NiCoF$_4$ in Cmmm, orthorhombic
functional: a learned potential, harmonic, at constant volume, on a structure that the potential relaxed and DFT didn't
constant-volume heat capacity C$_V$ at 298 K (MLIP, harmonic approximation): 125.4 J/(mol K)

orthorhombic Ta2CoNiH4 in Amm2, element: H
functional: a learned potential, harmonic, on a structure that the potential relaxed and DFT didn't
edge ratio ν$_{high}$/ν$_{low}$ of the lowest-lying vibrational band gap predicted by an ML potential (1 for a gapless spectrum): 1.1
zero-point energy from a machine-learned potential: 137.6 meV atom⁻¹
vibrational entropy at 298 K by a learned potential: 139.2 J/(mol K)
centroid of the H partial VDOS from a machine-learned force field (MLFF): 1318 cm^-1
rms displacement of H along one axis at 298 K from a machine-learned potential: 0.123 angstrom

fluorite-type LuH2 in Fm-3m
functional: PET-OMAD-S (machine-learned potential)
coefficient of linear expansion at room temperature averaged over the three principal axes: -0.214 10⁻⁶/K
Grüneisen parameter at room temperature: -0.042
heat capacity C$_p$ at room temperature: 30.72 J/(mol K)
entropy S at T = 298.15 K: 39.87 J/(mol K)

Pd$_3$HgTlSe$_2$ in R$\bar{3}$m, rhombohedral
functional: PET-OMAD, quasi-harmonic to first order, at constant pressure (on a structure that the potential relaxed and DFT didn't)
molar heat capacity C$_p$ at room temperature using a machine-learning force field: 175.0 J/(mol K)

ordered AgIn$_{0.5}$Ga$_{0.5}$S$_2$ in I$\bar{4}$, tetragonal, element: Ag
functional: a learned potential, harmonic, on a structure that the potential relaxed and DFT didn't
edge ratio ν$_{high}$/ν$_{low}$ of the lowest-lying vibrational band gap predicted by an ML potential (1 for a gapless spectrum): 1.14
zero-point energy from a machine-learned potential: 35.6 meV atom⁻¹
vibrational entropy at 298 K by a learned potential: 140.8 J/(mol K)
centroid of the Ag partial VDOS from a machine-learned force field (MLFF): 71 cm^-1
rms displacement of Ag along one axis at 298 K from a machine-learned potential: 0.175 angstrom

Pr$_2$MgAu$_5$Zn$_2$ in R$\bar{3}$m, rhombohedral
functional: PBEsol, quasi-harmonic to first order, at constant pressure, with the electrons' part, if any
PBEsol specific heat at constant pressure at room temperature: 255 J/(mol K)

ordered BaTe$_{0.5}$S$_{0.5}$ in P4/mmm, tetragonal
functional: PET-OMAD-S (machine-learned potential)
coefficient of linear expansion at room temperature averaged over the three principal axes: 22.23 10⁻⁶/K
Grüneisen parameter at room temperature: 2.255
heat capacity C$_p$ at room temperature: 51.12 J/(mol K)
entropy S at T = 298.15 K: 95.98 J/(mol K)

matlockite-type BaFCl in P4/nmm, tetragonal
functional: PET-OMAD-S (machine-learned potential)
lowest zone-centre optic mode frequency (negative when imaginary): 77.34 cm^-1
coefficient of linear expansion at room temperature averaged over the three principal axes: 23.18 10⁻⁶/K
in-plane (⊥ c) coefficient of linear thermal expansion at room temperature: 25.25 10⁻⁶/K
linear thermal expansion coefficient parallel to the c axis at room temperature: 19.05 10⁻⁶/K
Grüneisen parameter at room temperature: 1.792
heat capacity C$_p$ at room temperature: 73.77 J/(mol K)